Within r2SCAN with HSE06 band edges, the point defect Ga_Ge in orthorhombic Ca2Ge (at the chemical potential limit most favorable to the defect) is found to have a formation energy with the Fermi level at midgap of 0.22 eV.

Ho on Cu's site in KCu2NbSe4 (Ama2) (site 4b at 0.25 0.39 0.25, in the growth that favours it most) was studied in r2SCAN+rVV10 with HSE06 band edges (remark: further charges may be stable), where its formation energy with the Fermi level at midgap equals 3.28 eV.

Within r2SCAN with HSE06 band edges, the point defect Ca_Sr in Sr2CaO3 (P-3m1, #164) (at the chemical potential limit most favorable to the defect) is found to have a formation energy with the Fermi level at midgap of 0.10 eV.

Within r2SCAN with HSE06 band edges, Cl on S's site in CdBeS2 (Pna21) (site 4a at 0.05 0.6 0.66, in the growth that favours it most) is found to have a formation energy with the Fermi level at midgap of 0.45 eV.

Within r2SCAN with HSE06 band edges, the point defect F_O in LaTa3O9 (Pnma, #62) (growth environment most conducive to this defect, lattice site 4c (0.44, 0.25, 0.52)) (remark: further charges may be stable) is found to have a formation energy with the Fermi level at midgap of -0.93 eV.

The point defect N_S in HfS3 (Cmcm, #63) (Wyckoff site 8g, x = 0.2, y = 0.91, z = 0.25, growth conditions minimizing the defect's E_form) was studied in r2SCAN+rVV10 with HSE06 band edges, where its formation energy with the Fermi level at midgap equals 2.64 eV.

The point defect C_i in 21R-SiC (R3m, #160) (at the chemical potential limit most favorable to the defect) was studied in r2SCAN with HSE06 band edges, where its formation energy with the Fermi level at midgap equals 6.20 eV.

Within r2SCAN with HSE06 band edges, the point defect H_i in CuHg2BS4 (I-4, #82) (at the chemical potential limit most favorable to the defect) is found to have a formation energy with the Fermi level at midgap of 1.11 eV.